First-principles data

compound  symmetry  system  theory  remark  result
α-Ta2C  -  +1.6% biaxial strain in the (11-20) plane  vdW-DF-C09  doubtful  mean Fermi velocity ⟨v_F⟩ 3.866 10⁵ m/s
L21 ZrAu2In  -  -  DFT (PBEsol)  doubtful  mean Fermi velocity ⟨v_F⟩ 7.026 10⁵ m/s
Sc2AuIn  #123  -  BLYP  doubtful  mean Fermi velocity ⟨v_F⟩ 3.129 10⁵ m/s
MoGeO2  R-3m  -3% uniaxial strain along [11-20], other dimensions held  DFT (PBEsol)  -  mean Fermi velocity ⟨v_F⟩ 6.344 10⁵ m/s; σ (uniaxial, tension positive) -9.418 GPa
Ga2RuIr  #225  -  GW (G₀W₀@PBE)  doubtful  mean Fermi velocity ⟨v_F⟩ 6.481 10⁵ m/s
CdCuZn2  P4/mmm  -  SCAN  doubtful  mean Fermi velocity ⟨v_F⟩ 13.84 10⁵ m/s
InGaNBi  P3m1  -  HSE12s  doubtful  mean Fermi velocity ⟨v_F⟩ 10.28 10⁵ m/s
Nb2TiNi  #99  -  DFT (PBEsol)  doubtful  mean Fermi velocity ⟨v_F⟩ 1.897 10⁵ m/s
W3Ti  #225  -  r2SCAN+SOC  -  mean Fermi velocity ⟨v_F⟩ 5.571 10⁵ m/s
InZn2Sn  #225  -  WC  doubtful  mean Fermi velocity ⟨v_F⟩ 10.05 10⁵ m/s
WPt  Pmma  on the lattice of VPt  hybrid DFT (HSE06)  -  mean Fermi velocity ⟨v_F⟩ 6.536 10⁵ m/s
NiSn  #194  on the lattice of IrSn  WC  doubtful  mean Fermi velocity ⟨v_F⟩ 5.422 10⁵ m/s
PtCuSb2  #164  on the lattice of NiCuSb2  rSCAN  doubtful  mean Fermi velocity ⟨v_F⟩ 8.604 10⁵ m/s